| crystal | space group | theory | result |
|---|---|---|---|
| orthorhombic MoP2 | Cmc21 | DFT-r2SCAN | cell volume (12 atoms) 177.1 Å³ |
| hexagonal In | P6/mmm | PET-MAD-S 1.6 (machine-learned potential) | unit cell volume 26.32 Å³; number of atoms in the cell 1; volume per atom 26.32 Å³ |
| monoclinic TiNb5C5 | C2/m | DFT-r2SCAN | unit cell volume 262.0 Å³; number of atoms in the cell 22 |
| hexagonal Au2Sn3In | P-6m2 | DFT-r2SCAN | unit cell volume 147.0 Å³; number of atoms in the cell 6 |
| Ag4Cl2IBr | I-4 | DFT (LDA) | unit cell volume 438.3 Å³; number of formula units Z 2 |
| cubic CaLaAuZn | F-43m | SCAN | volume of the unit cell (Z = 4) 397.1 Å³ |
| δ′-Ti2N | - | PET-MAD-S 1.6 (machine-learned potential) | conventional cell volume (12 atoms) 150.8 Å³; volume per atom 12.56 Å³ |
| cubic NbRuAs | F-43m | rSCAN | cell volume 208.2 Å³; number of formula units Z 4 |
| tetragonal CaZrNb2O8 | I-4m2 | AM05 | cell volume V 331.3 Å³; number of atoms in the cell 24 |
| Ru2O5 | C2/m | r2SCAN+SOC | volume of the unit cell 176.1 Å³; number of atoms in the cell 14 |
| HgUO3 | Pm-3m | r2SCAN+D4 | unit cell volume (Z = 1) 77.25 Å³; volume per atom 15.45 Å³ |
| TaNbCo4 | F-43m | DFT-PBE | cell volume V 303.4 Å³; number of formula units Z 4; volume per atom 12.64 Å³ |